{"formula": "MnFeP4O12", "sg": "C2/c", "xc": "r2SCAN+U", "electrons per atom (filled shells, Mn 3d)": 5.1, "band centre from the valence band top (filled shells, Mn 3d) [eV]": -2.32, "electrons per atom (filled shells, Fe 3d)": 6.2, "band centre from the valence band top (filled shells, Fe 3d) [eV]": -3.07, "electrons per atom (filled shells, P 3p)": 1.0, "band centre from the valence band top (filled shells, P 3p) [eV]": -7.22}
{"formula": "Nd2Te3 (neodymium(III) telluride)", "sg": "Pnma", "xc": "r2SCAN+rVV10", "electrons per atom (filled shells, Nd 5d)": 2.0, "electrons per atom (filled shells, Te 5s)": 1.7, "band centre from the valence band top (filled shells, Te 5s) [eV]": -10.74, "electrons per atom (filled shells, Te 5p)": 4.5, "band centre from the valence band top (filled shells, Te 5p) [eV]": -2.34}
{"formula": "Cs3AcU2S9", "sg": "P-3m1", "xc": "r2SCAN+rVV10", "electrons per atom (filled shells, U 5f)": 2.8, "band centre from the valence band top (filled shells, U 5f) [eV]": -1.54, "electrons per atom (filled shells, S 3p)": 4.5, "band centre from the valence band top (filled shells, S 3p) [eV]": -1.85}
{"formula": "SrNi2", "sg": "C2/m", "xc": "r²SCAN", "electrons per atom (filled shells, Ni 3d)": 9.0, "band centre from the Fermi level (filled shells, Ni 3d) [eV]": -1.44}